## In₄RuLa [Cmcm]
DFT-r2SCAN results
density of states at the Fermi energy: 0.47 per eV per atom

## Zn₃AgPt₄Ba₂ [P-4m2]
DFT-r2SCAN results
density of states at the Fermi energy: 0.21 per eV per atom

## IrBiS₂ [R-3m]
DFT-r2SCAN results
density of states at the Fermi energy: 0.16 per eV per atom

## Ga₅Ni₃Y₂ [Ibam]
DFT-r2SCAN results
density of states at the Fermi energy: 0.44 per eV per atom